[DFT-r2SCAN] In5Ru2Zr4 (space group P2/m): energy above hull (E_hull) = 23 meV/atom, atomisation energy per atom = 4.78 eV/atom, DOS at the Fermi level = 0.56 per eV per atom, band-structure Sommerfeld coefficient γ_band = 14.6 mJ/(mol K²), volumetric mass density = 8.12 g/cm^3
[DFT-r2SCAN] AlPtO2 (space group R-3m): energy above hull (E_hull) = 0.0 meV/atom, atomisation energy per atom = 5.94 eV/atom, DOS at the Fermi level = 0.12 per eV per atom, band-structure Sommerfeld coefficient γ_band = 1.16 mJ/(mol K²), volumetric mass density = 10.17 g/cm^3, spin-orbit-corrected formation energy per atom = -2.198 eV/atom
[PBEsol+DMFT] Ti2FeCoSb2 (space group R3m), (11-20) surface, 4.1 Å film: Sommerfeld parameter γ = 41.598 mJ/(mol K²)
[DFT-r2SCAN] Hf2ZrTiN (space group P4/mmm): energy above hull (E_hull) = 117 meV/atom, atomisation energy per atom = 6.33 eV/atom, DOS at the Fermi level = 0.97 per eV per atom, band-structure Sommerfeld coefficient γ_band = 11.45 mJ/(mol K²), volumetric mass density = 9.81 g/cm^3, spin-orbit-corrected formation energy per atom = -0.756 eV/atom